Q: What does r2SCAN+U give for FeCr2TiO6 (P1)?
A: The shear modulus G is 86.2 GPa, the elastic modulus (E) is 228 GPa, the Poisson's ratio ν is 0.32, the calculated density is 4.98 g/cm^3, the modulus of hydrostatic compression is 212 GPa and the universal anisotropic index is 0.19.

Q: What does r2SCAN+rVV10 with HSE06 band edges give for the SrMg2Sb2(0001) [P-3m1]/ZrO2(110) [P2_1/c] interface?
A: The band offset VBM(film) − VBM(substrate) is 3.87 eV and the band offset CBM(film) − CBM(substrate) is -0.0415 eV.

Q: What does DFT (r2SCAN) give for Sc3Zr2Cu3 (Immm)?
A: The reflectance at 450 nm is 44 %, the reflectance at 550 nm is 54 %, the reflectance at 633 nm is 55 % and the reflectance at 650 nm is 55 %.

Q: What does HSE06 with spin–orbit coupling give for ZrTi2Ni4As4 (Pm)?
A: The Seebeck coefficient at zero doping and T = 300 K is 0 μV K⁻¹, the Seebeck coefficient at zero doping and T = 600 K is 1 μV K⁻¹ and the Seebeck coefficient at zero doping and T = 900 K is 3 μV K⁻¹.